DFT results

Sr2CaPd2 (Immm) by r²SCAN -> mean net atomic charge of Sr from Bader analysis 1.23 e, mean net atomic charge of Ca from Bader analysis 1.18 e, mean net atomic charge of Pd from Bader analysis -1.82 e
Sn₅AsTe₄ (I4) by r²SCAN+rVV10 -> mean net atomic charge of Sn from Bader analysis 0.68 e, mean net atomic charge of As from Bader analysis -0.83 e, mean net atomic charge of Te from Bader analysis -0.64 e
Sr2Pd3In (P63/mmc) by r²SCAN -> mean net atomic charge of Sr from Bader analysis 1.29 e, mean net atomic charge of Pd from Bader analysis -0.87 e, mean net atomic charge of In from Bader analysis 0.05 e
In₃Zr₄Sc₂C₃ (C2/c) by r²SCAN -> mean net atomic charge of Sc from Bader analysis 1.60 e, mean net atomic charge of Zr from Bader analysis 1.62 e, mean net atomic charge of In from Bader analysis -0.99 e, mean net atomic charge of C from Bader analysis -2.23 e